tetragonal AgGdS2 in P41212, tetragonal / r2SCAN / asymptotic Curie temperature -24 K
tetragonal AlAgO2 in I-42d, tetragonal / r2SCAN / enthalpy of formation -2.10 eV/atom
V5Se4 in I4/m, Au substituting for V (12-fold site), 1 in 15 / r2SCAN / substitutional energy 2.61 eV
cubic SnIr2Nb3O in Fd-3m, cubic / r2SCAN / volume per atom 15.4 Å³ per atom